First-principles data

Task: estimate the DFT (r2SCAN) result for Ca2Pt4Ge3P (P-4m2).
Answer: N_3d(E_F) of Ca in states/(eV·Ca atom) 0.32, N_5d(E_F) of Pt in states/(eV·Pt atom) 0.34, N_4s(E_F) of Ge in states/(eV·Ge atom) 0.068, N_4p(E_F) of Ge in states/(eV·Ge atom) 0.47 and N_3p(E_F) of P in states/(eV·P atom) 0.23

Task: estimate the DFT (r2SCAN) result for Hf2TaCo (P4/mmm).
Answer: Hf–Co nearest-neighbor distance 2.74 angstrom and Hf–Ta nearest-neighbor distance 3.02 angstrom